Formula	Space group	Functional	Result
Pd2OF2	P1	r2SCAN	intralayer electron effective mass 1.9 m_e; electron DOS effective mass 3.7 m_e; 300 K effective density of conduction-band states NC 1.8e+20 cm^-3; energy difference between the first and second conduction bands 0.78 eV; hole effective mass mh* 3.8 m_e; in-plane hole effective mass 4.4 m_e
PbTiO3 (PTO)	P21/m	r2SCAN+rVV10	intralayer electron effective mass 1.2 m_e; electron DOS effective mass 5.8 m_e; 300 K effective density of conduction-band states NC 3.5e+20 cm^-3; energy difference between the first and second conduction bands 0.00 eV; hole effective mass mh* 1.4 m_e; in-plane hole effective mass 1.2 m_e
KNH2 (potassium amide)	P21/m	r2SCAN+rVV10	intralayer electron effective mass 0.45 m_e; electron DOS effective mass 0.45 m_e; 300 K effective density of conduction-band states NC 7.6e+18 cm^-3; energy difference between the first and second conduction bands 1.77 eV; hole effective mass mh* 1.9 m_e; in-plane hole effective mass 1.3 m_e
Sn3TeSeS	P21/m	r2SCAN+rVV10	intralayer electron effective mass 0.19 m_e; electron DOS effective mass 0.30 m_e; 300 K effective density of conduction-band states NC 4e+18 cm^-3; energy difference between the first and second conduction bands 0.97 eV; hole effective mass mh* 0.27 m_e; in-plane hole effective mass 0.24 m_e
InGa2Te3	C2/m	r2SCAN+rVV10	intralayer electron effective mass 0.29 m_e; electron DOS effective mass 0.57 m_e; 300 K effective density of conduction-band states NC 1.1e+19 cm^-3; energy difference between the first and second conduction bands 0.02 eV; hole effective mass mh* 0.60 m_e; in-plane hole effective mass 0.71 m_e
C8H20Cl4CuN2O4	P21/c	r2SCAN+rVV10	intralayer electron effective mass 2.8 m_e; electron DOS effective mass 7.9 m_e; 300 K effective density of conduction-band states NC 5.6e+20 cm^-3; energy of the next same-spin conduction band above the lowest conduction band 0.00 eV; absolute energy difference between the majority- and minority-spin conduction band edges 2.51 eV; hole effective mass mh* 2.7 m_e
Tl2TeOF4	Cmcm	r2SCAN+rVV10	intralayer electron effective mass 0.42 m_e; electron DOS effective mass 0.68 m_e; 300 K effective density of conduction-band states NC 1.4e+19 cm^-3; energy difference between the first and second conduction bands 0.16 eV; hole effective mass mh* 1.6 m_e; in-plane hole effective mass 1.1 m_e
TaO2Cl	Cmcm	r2SCAN+rVV10	intralayer electron effective mass 0.34 m_e; electron DOS effective mass 1.4 m_e; 300 K effective density of conduction-band states NC 4.1e+19 cm^-3; energy difference between the first and second conduction bands 0.24 eV; hole effective mass mh* 2.5 m_e; in-plane hole effective mass 1.8 m_e